{"formula": "PrAlH6", "sg": "R-3m", "case": "holes", "xc": "HSE06", "maximum power factor per unit relaxation time (PF/τ) at 300 K [×10¹⁰ W/(m K² s)]": 23, "maximum power factor per unit relaxation time (PF/τ) at 600 K [×10¹⁰ W/(m K² s)]": 75, "maximum power factor per unit relaxation time (PF/τ) at 900 K [×10¹⁰ W/(m K² s)]": 130}
{"formula": "YPo", "sg": "#225", "xc": "r2SCAN+rVV10", "elastic shear modulus [GPa]": 16.3, "modulus of elasticity in tension [GPa]": 44.8, "lateral contraction ratio ν": 0.37, "density ρ [g/cm³]": 7.90, "K [GPa]": 59.8, "A^U": 31}
{"formula": "SrPtF6", "sg": "#163", "xc": "r2SCAN shifted to the HSE06 gap", "zero-frequency electronic refractive index": 1.57, "ε∞": 2.47, "index of refraction at 589 nm": 1.59, "optical birefringence (λ → ∞)": 0.018, "birefringence Δn at 589 nm": 0.019, "Vd": 52}
{"formula": "lithium niobate-type MgTiO3", "case": "V_Ti center, optimal growth conditions for forming the defect", "xc": "r2SCAN with HSE06 band edges", "remark": "further charges may be stable", "formation energy at the VBM for charge state +4 [eV]": 1.15, "formation energy at the VBM for charge state +3 [eV]": 2.04, "formation energy at the VBM for charge state +2 [eV]": 3.13, "formation energy at the VBM for charge state +1 [eV]": 4.18, "formation energy at the VBM for charge state 0 [eV]": 6.05, "formation energy at the VBM for charge state -1 [eV]": 8.63}
{"formula": "Ba6IrAu", "sg": "#12", "xc": "r2SCAN+rVV10", "E_f [eV per atom]": -0.31}
{"formula": "CoRhAs2", "sg": "#11", "xc": "PET-OMat-S (machine-learned potential)", "mean atomic volume [Å³/atom]": 14.7}
{"formula": "antiperovskite Ca3NSb", "xc": "PET-OMAD-S+D3(BJ) (machine-learned potential)", "direction-averaged lattice contribution to the thermal conductivity at 300 K [W/m-K]": 7.135, "directionally averaged lattice thermal conductivity at 300 K without isotope scattering [W/m-K]": 7.278}
{"formula": "NbFeSb", "sg": "#216", "xc": "r²SCAN", "net spin moment [Bohr magnetons per atom]": 0.00}
{"formula": "MnRh6Cu", "sg": "#123", "xc": "r²SCAN", "g(EF) [per eV per atom]": 1.34}
{"formula": "Ag2CdO4", "sg": "#141", "case": "for T = 300 K", "xc": "r²SCAN", "κL ∥ a (within one 100 nm grain) [W/m-K]": 13, "b-axis κph within one 100 nm crystallite [W/m-K]": 13, "grain-interior phonon thermal conductivity parallel to c at 100 nm grain size [W/m-K]": 1.3}
{"formula": "Ba5Ta2O9Cl2", "sg": "#194", "xc": "r²SCAN", "average net Bader charge per Ba atom [e]": 1.61, "average net Bader charge per Ta atom [e]": 2.90, "average net Bader charge per O atom [e]": -1.35, "average net Bader charge per Cl atom [e]": -0.85}
{"formula": "TaNb", "sg": "#221", "xc": "r²SCAN", "calculated band gap in the presence of spin-orbit coupling [eV]": 0.00}
{"formula": "Ta2Cr3C2N3", "sg": "#156", "case": "-2.25% biaxial strain in (0001), no Poisson relaxation", "xc": "r²SCAN", "DOS near EF (about ±0.2 eV) [states/eV per atom]": 0.218, "E_strained − E_unstrained [meV atom⁻¹]": 25.82, "average in-plane normal stress (+ tensile, − compressive) [GPa]": -20.30}
{"formula": "NaCl-type SrTe", "case": "carriers: holes", "xc": "full matrix elements in PBEsol, on HSE06's bands", "μh from full matrix elements [cm² V⁻¹ s⁻¹]": 44}
{"formula": "Ir2GeSi", "sg": "P21/c", "xc": "r²SCAN", "ρλ product along the least favorable axis [×10⁻¹⁶ Ω m²]": 30.3}
{"formula": "Ti2Fe3", "sg": "#139", "xc": "r²SCAN", "orbital-resolved DOS at EF for Ti 3d (eV⁻¹ per Ti atom)": 0.44, "orbital-resolved DOS at EF for Fe 3d (eV⁻¹ per Fe atom)": 0.58}
{"formula": "La2MgSi2", "sg": "#127", "xc": "r²SCAN", "absorptive part ε2 of the interband dielectric function averaged from 800 to 2500 nm": 15}
{"formula": "ScFeRh4Al2", "sg": "#123", "xc": "r²SCAN", "ρλ product along the least favorable axis [×10⁻¹⁶ Ω m²]": 74.7}
{"formula": "Tm3Pt2Ga9", "sg": "#71", "xc": "r²SCAN", "elastic shear modulus [GPa]": 58.6, "modulus of elasticity in tension [GPa]": 148, "lateral contraction ratio ν": 0.26, "density ρ [g/cm³]": 10.1, "K [GPa]": 101, "A^U": 0.53}
{"formula": "Rb3Rh2H9", "sg": "#194", "xc": "r²SCAN", "me* [m_e]": 1.20}
{"formula": "Cs2NaInF6", "sg": "#225", "case": "n-type conduction", "xc": "HSE06 + spin-orbit coupling", "Seebeck coefficient at 600 K and a carrier concentration of 1e+18 cm⁻³ [μV/K]": -505, "Seebeck coefficient at 600 K and a carrier concentration of 1e+19 cm⁻³ [μV/K]": -309, "Seebeck coefficient at 600 K and a carrier concentration of 1e+20 cm⁻³ [μV/K]": -132}
{"formula": "MgNiSi2(20-1)", "sg": "#11", "case": "spin-unpolarized", "xc": "r²SCAN", "workfunction [eV]": 4.24}
{"formula": "P-3m1 CaMg2N2(10-11) on Ibam Ba2ZnBi2(010)", "xc": "r2SCAN+rVV10", "interfacial work of separation [J m⁻²]": 0.507, "minimum distance across the interface d_min [angstrom]": 3.01, "dipole potential step across the interface [eV]": -0.0831}
{"formula": "CaMgInSn", "sg": "#47", "xc": "r²SCAN", "real part of the dielectric constant at a wavelength of 633 nm": -17, "imaginary part of the relative permittivity at 633 nm": 17}
{"formula": "YScCu2O4", "sg": "#164", "case": "(0001) biaxial strain, ε = -3.6%", "xc": "r²SCAN", "mean atomic volume [Å³/atom]": 13.4}
{"formula": "BaLa2GeN4", "sg": "Cmcm", "xc": "r2SCAN shifted to the HSE06 gap", "calculated absorption edge offset above Eg [eV]": 0.60, "absorption threshold for vertical transitions at α = 10 μm⁻¹ [eV]": 2.81, "α_dir(589 nm) [per μm]": 1.6, "ideal solar conversion efficiency of a 0.5 micron thick PV cell without phonon-assisted absorption [%]": 14.3}
{"formula": "TaNbNi4Ir2", "sg": "Amm2", "xc": "r²SCAN", "elastic shear modulus [GPa]": 114, "modulus of elasticity in tension [GPa]": 300, "lateral contraction ratio ν": 0.31, "density ρ [g/cm³]": 14.1, "K [GPa]": 270, "A^U": 0.24}
{"formula": "Ba24Zr5WO36(1-10)", "sg": "#147", "xc": "r²SCAN", "surface IP [eV]": 1.73}
{"formula": "Bi5Nb2O12", "sg": "#12", "xc": "r²SCAN", "average net Bader charge per Bi atom [e]": 1.99, "average net Bader charge per Nb atom [e]": 2.62, "average net Bader charge per O atom [e]": -1.26}
{"formula": "Er2Cu2O5", "sg": "#33", "xc": "r²SCAN", "n-type DOS effective mass [m_e]": 12, "Nc at 300 K [cm^-3]": 9.9e+20, "energy offset of the next same-spin conduction band [eV]": 0.00, "hole effective mass [m_e]": 12, "effective hole mass for density of states calculations [m_e]": 11, "effective density of states for holes at T = 300 K [cm^-3]": 8.8e+20}
{"formula": "ilmenite-type TiSnO3", "case": "small hole polaron", "xc": "r2SCAN+rVV10", "remark": "no self-trapped carrier was found", "energy gain of the trapped state over the delocalized state [eV]": 0.00}
{"formula": "Sn3GeO5", "sg": "#4", "xc": "r²SCAN", "remark": "signs depend on the cell's orientation", "ionic contribution to the electro-optic coefficient r63 [pm/V]": 5.38, "ionic contribution to the electro-optic coefficient r61 [pm/V]": 4.54, "ionic contribution to the electro-optic coefficient r41 [pm/V]": 1.78, "ionic contribution to the electro-optic coefficient r43 [pm/V]": 0.92, "ionic contribution to the electro-optic coefficient r22 [pm/V]": 0.79, "ionic contribution to the electro-optic coefficient r52 [pm/V]": -0.52}